Simulation summary

| Crystal | Space group | Case | Method | Result |
|---|---|---|---|---|
| Ca2CoIr2 | Immm | - | r2SCAN meta-GGA | ρ × λ (worst axis) 95.5 ×10⁻¹⁶ Ω m² |
| Ag$_{3}$CuO$_{2}$ | R$\bar{3}$m | - | r2SCAN meta-GGA | enthalpy of formation -0.26 eV atom⁻¹ |
| CuPt$_{3}$O$_{4}$ | Pmmm | - | r2SCAN meta-GGA | crystallographic density D$_{x}$ 11.93 g/cm^3; E$_{compound}$ − E$_{competing}$ phases 64 meV/atom; cohesive energy of the solid 4.56 eV atom⁻¹; DOS at the Fermi level 0.37 per eV per atom |
| Nb2V2W3 | C2/m | - | r2SCAN meta-GGA | zz component of the Nb electric-field-gradient tensor in its principal axis system -2.73 ×10²¹ V/m²; Nb quadrupolar asymmetry parameter η$_{Q}$ 0.01; Nb quadrupolar coupling magnitude 21.1 MHz; highest NQR transition frequency for Nb 3.52 MHz; zz component of the V electric-field-gradient tensor in its principal axis system -0.29 ×10²¹ V/m²; V quadrupolar asymmetry parameter η$_{Q}$ 0.29 |
| Co$_{6}$Zn$_{3}$Al$_{2}$Ga | Cmmm | with the lattice vectors of Ir$_{6}$Zn$_{3}$Al$_{2}$Ga | r2SCAN meta-GGA | average distance from each atom to its closest neighbor 2.573 Å; average Co-site bond length (8 nearest neighbors) 2.599 Å |
| Mg2SiO4 | Cmc21 | Ho on Mg's site, site 4a at 0 0.11 0 | r2SCAN with HSE06 band edges | zero-phonon transition energy for hole capture by the q = -1 defect 5.62 eV; lattice reorganization energy λ (h⁺ capture, initial q = -1) 1.62 eV; mean phonon energy of the q → q + 1 hole-capture transition with q = -1 75 meV; lower bound on the electron–phonon coupling strength (Huang–Rhys S) for hole capture at defect charge -1 21.7; classical barrier for nonradiative hole capture in charge state -1 2.47 eV; free-to-bound emission peak (radiative hole capture, initial q = -1) 4.00 eV |
| ferroelectric LiNbO$_{3}$ | - | self-trapped hole polaron | r2SCAN meta-GGA | self-trapping energy E$_{ST}$ 0.73 eV; level energy relative to the VBM (E − E$_{VBM}$) 2.11 eV; structural distortion energy ΔE$_{dist}$ 1.38 eV; activation energy for hopping 0.21 eV |
| Ta$_{2}$CoSi$_{2}$ | C2/m | - | r2SCAN meta-GGA | modulus of rigidity (G) 128 GPa; Young's modulus of elasticity 325 GPa; Poisson's ratio ν 0.27; crystallographic density D$_{x}$ 11.4 g/cm^3; hydrostatic bulk modulus 230 GPa; universal elastic anisotropy (A$_{U}$) 0.26 |
| HfNb2Ga | Cmcm | - | r2SCAN meta-GGA | average partial charge on hafnium by Bader partitioning 1.29 e; average partial charge on niobium by Bader partitioning 0.11 e; average partial charge on gallium by Bader partitioning -1.51 e |
| C$_{11}$H$_{13}$NO | P2$_{1}$ | - | r2SCAN+rVV10 | 11 component of the elastic stiffness tensor in Voigt notation 17.8 GPa; 12 component of the elastic stiffness tensor in Voigt notation 11.5 GPa; 13 component of the elastic stiffness tensor in Voigt notation 7.4 GPa; 22 component of the elastic stiffness tensor in Voigt notation 11.4 GPa; 23 component of the elastic stiffness tensor in Voigt notation 4.5 GPa; 33 component of the elastic stiffness tensor in Voigt notation 35.1 GPa |
| Ti$_{5}$NbRh$_{2}$ | I4/mmm | - | r2SCAN meta-GGA | DOS at the Fermi level 0.76 per eV per atom |
| In(TeO$_{3}$)F | P2$_{1}$/c | conduction electrons | HSE06 + SOC | thermopower at 600 K for a doping level of 1e+18 cm⁻³ -676 uV/K; thermopower at 600 K for a doping level of 1e+19 cm⁻³ -478 uV/K; thermopower at 600 K for a doping level of 1e+20 cm⁻³ -282 uV/K; thermopower at 600 K for a doping level of 1e+21 cm⁻³ -102 uV/K |